| Compound | Space group | Method | Remark | Result |
|---|---|---|---|---|
| η-Ti3N2 | R-3m, no. 166 | r²SCAN | - | volume per atom 11.1 Å³/atom |
| Ba5P5I3 | C2/m | r2SCAN+rVV10 | - | compression modulus 31 GPa |
| monoclinic Pd4Zr2HfAs4 | Pm, no. 6 | r²SCAN | - | ⟨V_Bader⟩(Hf) 13.8 Å^3; ⟨V_Bader⟩(Zr) 14.0 Å^3; ⟨V_Bader⟩(Pd) 18.3 Å^3; ⟨V_Bader⟩(As) 21.1 Å^3 |
| tetragonal PdAsO4 | I41md, no. 109 | GGA-PBEsol | without LO-TO splitting | maximum zone-center phonon frequency (no LO-TO splitting) 678 cm^-1 |